DFT results

Cs<sub>3</sub>BaBr<sub>5</sub> (No. 15); r²SCAN+rVV10; unit cell volume (Z = 12): 4724 Å³